- Ag2ZrCl6 (R-3): HSE06 hybrid DFT calculated band gap 3.94 eV
- CrCo (#187): HSE06 hybrid DFT calculated band gap 0.00 eV
- C30H22N4O8 (#2): HSE06 hybrid DFT calculated band gap 3.56 eV
- SrInGa (P3m1): HSE06 hybrid DFT (remark: doubtful: it relaxed to a cell whose proportions differ from the given one's by over 8%) calculated band gap 0.00 eV
- zinc-blende CuBr, using the r²SCAN-relaxed structure: HSE06 with spin-orbit coupling calculated band gap 2.14 eV [lab value: band gap = 2.94 eV (cubic, 300 K, direct)]
- MgCdIn (#216): DFT-LDA calculated band gap 0.00 eV
- Nb4VC3 (#194), constrained to the Nb4AlC3 lattice: r2SCAN meta-GGA calculated band gap 0.00 eV
- C3H7MnNO7 (#19): r²SCAN+U+rVV10 calculated band gap 3.69 eV
- CaNiIn2 (#63), (001) face, 15.0 Å thick film: HSEsol calculated band gap 0.00 eV
- Cs5GeO3(NH)(NH2) (#1): r2SCAN meta-GGA calculated band gap 2.63 eV
- HgZn3SeTe3 (Pmm2), +1.12% shear strain between [100] and [010]: r²SCAN+D3(BJ)-ATM calculated band gap 0.84 eV
- Pt2SbTe3 (#164): HSE06 hybrid DFT calculated band gap 0.00 eV
- ZrNbAlC (#187): LDA+SOC calculated band gap 0.00 eV
- Mg2IrAu (#225): r2SCAN meta-GGA calculated band gap 0.00 eV
- Y6WO12 (#148), +3% (11-20) biaxial strain: HISS+SOC calculated band gap 5.23 eV
- Sb(HF2)F4 (#12): r²SCAN+rVV10 calculated band gap 5.25 eV
- Cs2CeCu3F12 (#166): r²SCAN+U calculated band gap 1.78 eV
- Ta3RhFe2Al3 (#189), constrained to the Hf3RhFe2Al3 lattice: HSE06 hybrid DFT calculated band gap 0.00 eV
- NiAu8 (#139), under uniaxial strain of +2% in the [100] direction, other dimensions fixed: BEEF-vdW calculated band gap 0.00 eV
- AlB2-type TaB2 (#191): HISS calculated band gap 0.00 eV [lab value: band gap = 0 eV (metallic, no gap)]
- Fr3Sr2F7 (#139): HSE06 hybrid DFT calculated band gap 7.27 eV
- C14H12CdO7 (#46): HSE06 hybrid DFT calculated band gap 4.28 eV
- MnCr2S4 (#12): GW (G₀W₀@r²SCAN) calculated band gap 1.68 eV
- HfNb2Mo (P4/mmm), +3% shear strain between [001] and [100]: rMS-RPBEl calculated band gap 0.00 eV
- BeAl2O4 (Pnma): HSE06 hybrid DFT calculated band gap 8.40 eV [lab value: band gap = 9.0 eV (chrysoberyl, single crystal)]
- CsAuPbTe2 (#67), constrained to the CsAuCdTe2 lattice: sX-LDA calculated band gap 0.38 eV
- Mg6Cu2AuBi3 (#71): HSE06 hybrid DFT calculated band gap 0.00 eV
- Tl2PdCl6 (#225): r²SCAN+rVV10 calculated band gap 1.01 eV
- TlPbSe2 (#12): r²SCAN+rVV10 calculated band gap 0.00 eV
- Ba2Cd (#139): HSE06 hybrid DFT calculated band gap 0.00 eV
- beta-W, uniaxially strained by -1% along [110]: DFT (PBEsol) calculated band gap 0.00 eV [lab value: unstrained W (β, Pm-3n): band gap = 0 eV (a metal, no gap)]
- Rh2Pt (#164): HSE06 hybrid DFT calculated band gap 0.00 eV